Computed values

1. Cl2 Hg2 P1 in C2/m, #12: r2SCAN + spin-orbit coupling valence spin splitting 0.00 meV, valence spin splitting coefficient α 0.00 eV Å, conduction spin splitting 0.00 meV, conduction spin splitting coefficient α 0.00 eV Å